Computed values

DFT-r2SCAN predicts that AgIn3Ir2 [P4/mmm] has a softest optical mode frequency at q = 0 (negative if unstable) of 33.39 cm^-1.
r²SCAN+rVV10 predicts that Rb2Te3 [Immm] has an electron occupation of the 4p subshell per rubidium atom of 6.0, a Rb 4p-band center vs. VBM (occupied states) of -11.31 eV, an electron occupation of the 5s subshell per tellurium atom of 1.9, a Te 5s-band center vs. VBM (occupied states) of -10.50 eV, an electron occupation of the 5p subshell per tellurium atom of 4.5 and a Te 5p-band center vs. VBM (occupied states) of -2.02 eV.
DFT-r2SCAN gives Hg2Na2O4 [P-1] a formation energy per atom of -0.79 eV/atom.
r²SCAN+rVV10 gives tetragonal HfO2(101) on top of orthorhombic Zn2SnO4(101) [spinel (111)], fit 2 an interfacial work of separation of 1.01 J/m^2, a shortest distance across the interface of 2.04 Å and an interfacial dipole of -0.532 eV.
DFT-r2SCAN gives SrRh3Sn2 [P6/mmm] a σ_abs/V for a small spherical nanoparticle in water at λ = 400–700 nm of 26 μm²/μm³ and a σ_abs/V for a small spherical nanoparticle in water at λ = 700–1350 nm of 4.3 μm²/μm³.
DFT-r2SCAN predicts that Sb3Sc10Sn3 [P-62m] has a calculated energy band gap of 0.00 eV.
DFT-r2SCAN predicts that AgAl8 [I4/mmm] has a total magnetic moment per atom of 0.00 μB/atom.
DFT-r2SCAN gives SrPt3Al9 [R32] an average QTAIM charge of Sr of 1.26 e, an average QTAIM charge of Pt of -4.56 e and an average QTAIM charge of Al of 1.45 e.
DFT-r2SCAN gives Al2DySi2 [P-3m1] a principal EFG component Vzz at the Al site of -0.19 ×10²¹ V/m², an asymmetry parameter of the electric field gradient at Al of 0.00, a size of the Al NMR quadrupolar coupling CQ of 0.679 MHz, a highest nuclear quadrupole resonance frequency of aluminum of 0.204 MHz, a principal EFG component Vzz at the Si site of -0.49 ×10²¹ V/m² and an asymmetry parameter of the electric field gradient at Si of 0.00.
DFT-r2SCAN predicts that AcBa2F8Tl [I-4m2] has an atomic volume of 19.7 Å3/atom.
DFT-r2SCAN gives C9Ge5Si2 [Pm] an average DOS within approximately ±0.4 eV of the Fermi level of 0.160 states/eV per atom.
DFT-HSE06 predicts that O7Si2YbZr [C2] has a calculated energy band gap of 1.99 eV.
DFT-HSE06 predicts that the point defect Al_{Mg} in Mg2SSe [P3m1] (Wyckoff position 1b at (1/3, 2/3, 0.48)) (remark: further charges may be stable) has a trap level Et − Ev (0/+) of 3.77 eV and a donor ionization energy (0/+) of 0.08 eV.
GW (G₀W₀@r²SCAN) predicts that Se2S [C2] has a calculated smallest valence-to-conduction band separation at the same k-point of 2.41 eV, a quasiparticle renormalization factor Z at the VBM of 0.75, a spectral weight of the quasiparticle peak at the CBM of 0.75, a calculated SOC-corrected band gap of 2.24 eV and a calculated minimum direct band gap with spin-orbit coupling of 2.37 eV.
rev-vdW-DF2 gives nitrogen dioxide (NO2) [Pnma] a total magnetic moment per atom of 0.00 μB/atom.
DFT-r2SCAN gives Y6ScZn2 [C2/m] an interstitial electron count per f.u. of 0.35.
PET-OMat-S (machine-learned potential) predicts that Ca3Li2P4Zn2 [P-3m1] has an isotropic shear modulus μ (Hill approximation) of 41.99 GPa, an isotropic Young's modulus in the Voigt–Reuss–Hill (VRH) scheme of 101.1 GPa, a C11 of 127.1 GPa, a C12 of 30.18 GPa, a C13 of 29.24 GPa and a C33 of 87.96 GPa.
DFT-PBEsol predicts that F6SrV [R-3m] has a formation energy per atom of -3.28 eV/atom.
r²SCAN+rVV10 gives Hg2MnTa2Se6 [C2/m] a total magnetic moment per atom of 0.00 μB/atom.
DFT-r2SCAN predicts that Al2AuPd6 [Fmmm] has an imaginary part of the dielectric constant due to interband transitions at 3 eV of 9.3 and an imaginary part of the dielectric constant due to interband transitions at 5 eV of 4.9.
DFT-HSE06 predicts that delafossite AgAlO2 [R-3m] has a total magnetic moment per atom of 0.00 μB/atom.
DFT-HSE06 gives a Ga2Mg3Rh(010) slab [Immm] (t_film = 8.8 Å) an average DOS within approximately ±0.2 eV of the Fermi level of 0.349 states/eV per atom.
DFT-r2SCAN predicts that CuTi2 [I4/mmm] (evaluated at temperature T = 300 K) (remark: metallic, and in good metals electrons carry most of the heat; the lattice part leaves out scattering by electrons, so may be too high) has an electronic thermal conductivity LσT at 300 K (Wiedemann–Franz) of 28 W m⁻¹ K⁻¹, a lattice thermal conductivity along the a axis of 8.4 W m⁻¹ K⁻¹, a lattice thermal conductivity κl in the b direction of 8.4 W m⁻¹ K⁻¹ and a lattice thermal conductivity along the c axis of 6.8 W m⁻¹ K⁻¹.
SevenNet-0 (machine-learned potential) predicts that Au2CsH6Rb [I-4m2] has a formation energy per atom of -0.10 eV/atom.
r²SCAN+rVV10 predicts that C4H6N6O3 [C2/c] has a NN H–O separation of 1.00 Å, a NN H–N separation of 1.01 Å, a NN C–N separation of 1.30 Å and a NN O–N separation of 1.37 Å.
HSE06 + SOC gives conduction electrons in GaRhS3 [Pnma] a Seebeck coefficient at 600 K and a carrier concentration of 1e+18 cm⁻³ of -750 μV K⁻¹, a Seebeck coefficient at 600 K and a carrier concentration of 1e+19 cm⁻³ of -552 μV K⁻¹, a Seebeck coefficient at 600 K and a carrier concentration of 1e+20 cm⁻³ of -356 μV K⁻¹ and a Seebeck coefficient at 600 K and a carrier concentration of 1e+21 cm⁻³ of -173 μV K⁻¹.
r²SCAN+rVV10 predicts that P4/nmm PbClF(001) on Fm-3m PbS(100) has an interfacial work of separation of 0.454 J/m^2, a shortest distance across the interface of 2.96 Å and an interfacial dipole of 0.444 eV.
DFT-r2SCAN gives CrPaS6Sr2 [P2_1/c] (evaluated at temperature T = 600 K) a grain-interior phonon thermal conductivity parallel to a at 100 nm grain size of 0.91 W m⁻¹ K⁻¹, a grain-interior phonon thermal conductivity parallel to b at 100 nm grain size of 0.99 W m⁻¹ K⁻¹ and a lattice contribution to the thermal conductivity along c within one grain of size 100 nm of 1.0 W m⁻¹ K⁻¹.
r²SCAN+U+rVV10 gives Br8K3Mn2Tl [P-3m1] an energy above the convex hull of 126 meV/atom, a ρ of 3.44 g/cc and a heat of formation with spin-orbit effects included of -1.401 eV/atom.
PET-OMat-S (machine-learned potential) gives MoTaW6 [Cmmm] a softest optical mode frequency at q = 0 (negative if unstable) of 129.7 cm^-1.
DFT-r2SCAN gives Ba2TcO4 [I4/mmm] a largest local spin moment inside an integration sphere of 1.54 Bohr magnetons.
r²SCAN+rVV10 and r²SCAN predicts that MgCdZn2Te4 [I-42m] has a highest electromechanical coupling k² in the thickness-shear mode of 0.1 %, a largest thin-film piezoelectric coefficient e31,f of 0.05 C/m2 and a maximum thin-film energy harvesting figure of merit of 0 GPa.